Computed values

We ran HSE on K3TbBr6 (P21/c, #14) (remark: 4f levels left out) and found that its calculated E_g (direct) is 5.85 eV.
When a (110)-oriented surface of cesium hexachloroiridate(IV) (Fm-3m, #225) (top layer 2 Cl, then Cs2IrCl2) is calculated with r2SCAN+rVV10, the vertical relaxation of surface chlorine (negative towards the centre of the slab) is -0.05 angstrom.
When Nb12RhAu3 (Pmmm, #47) is calculated with r²SCAN, the imaginary part of the dielectric constant due to interband transitions at 3 eV is 16 and the imaginary part of the dielectric constant due to interband transitions at 5 eV is 9.7.
We ran r2SCAN+rVV10 on AcHI2 (R3m, #160) and found that its average QTAIM atomic volume of Ac is 24.5 Å^3, its average QTAIM atomic volume of H is 10.2 Å^3 and its average QTAIM atomic volume of I is 47.6 Å^3.
We ran Boltzmann equation in PET-MAD, on a structure that the potential relaxed and DFT didn't on NaCuCo2O4 (P-3m1, #164) (temperature: 300) and found that its κ_C/(κ_P + κ_C) at 300 K (phonon BTE, ML potential) is 0.00 %, its fraction of the scattering of heat-carrying phonons arising from four-phonon (4ph) processes at 300 K in a Boltzmann transport calculation with a machine learning interatomic potential (MLIP) is 6.0 %, its phonon mean free path at which the normalized cumulative κ_L reaches 0.5 (BTE with an MLFF, T = 300 K) is 68.2 nm, its a-axis lattice thermal conductivity at 300 K (BTE, machine-learned potential) is 65.16 W m-1 K-1, its lattice thermal conductivity along the b axis at 300 K from the Boltzmann transport equation with a machine-learning potential is 65.16 W m-1 K-1 and its lattice thermal conductivity along [001] at 300 K obtained by solving the BTE with MLIP force constants is 16.42 W m-1 K-1.
When Fm-3m SrO(100) on P212121 BaGeO3(001) is calculated with r2SCAN+rVV10 with HSE06 band edges, the hole barrier from SrO into BaGeO3 is 2.08 eV and the electron barrier from BaGeO3 into SrO is 1.35 eV.
When Ni9RuAl2 (P4/mmm, #123) is calculated with r²SCAN, the magnetic moment per atom is 0.49 μB per atom.
When K2OsO2Br4 (I4/mmm, #139) is calculated with r²SCAN, the highest phonon frequency at q = 0 for the cell used in the calculation is 959.6 cm⁻¹.
When the V3Si/InAlAs2(110) contact is calculated with r2SCAN with HSE06 band edges (remark: this method failed a lab check: a barrier's change between two contacts on one III–V crystal; this method failed a lab check: a barrier's change between two nitrides or other such compounds on Si or Ge), the electron Schottky barrier is 0.49 eV and the hole Schottky barrier is 0.87 eV.
We ran r²SCAN on La2Mg4FePt (Amm2, #38) and found that its T_C is 353 K, its magnetic transition temperature (MFA) is 485 K, its T_CW is 485 K and its spin wave (SW) bandwidth W_SW is 175 meV.
When ordered Hg0.25Zn0.75S (Cm, #8) is calculated with GGA-PBEsol, the lowest ω_opt(Γ) (< 0 if imaginary) is 32.45 cm⁻¹.
We ran GGA-PBEsol on the Fe2Pd3CuAl6 (11-20) surface (P-3m1, #164) and found that its work function Φ is 4.79 eV.
We ran r²SCAN on Zn3BeSe4 (P-43m, #215) and found that its bulk modulus B_0 is 68 GPa.
We ran r²SCAN on CaGdNi2P2 (P63/mmc, #194) and found that its E_form is -1.16 eV/atom.
When electrons in Mg3Si2O5(OH)4 (P31m) is calculated with r2SCAN + spin-orbit coupling, the S (300 K, doping 1e+18 cm⁻³) is -408 μV/K, the S (300 K, doping 1e+19 cm⁻³) is -217 μV/K and the S (300 K, doping 1e+20 cm⁻³) is -71 μV/K.
When a vacancy on the Se sublattice (VSe) in bismuth oxyselenide (C2/c, #15) (in the growth environment that most promotes this defect) is calculated with r2SCAN+rVV10 with HSE06 band edges (remark: further charges may be stable; From another starting structure this defect rearranged the whole cell, so a lower form exists, its energies are upper limits, and its levels may be wrong), the E_form at the VBM (q = +2) is -1.74 eV, the E_form at the VBM (q = +1) is -0.14 eV and the E_form at the VBM (q = 0) is 1.47 eV.